[MACE-MPA-0 (machine-learned potential)] InB2AsSb2 (P3m1): energy of formation = 0.27 eV per atom
[r2SCAN+rVV10] orthorhombic Cu3AsP (Cmcm, #63): density = 6.31 g/cm³, energy above competing phases = 60 meV/atom, cohesive energy = 3.81 eV/atom, states at Fermi level = 0.42 per eV per atom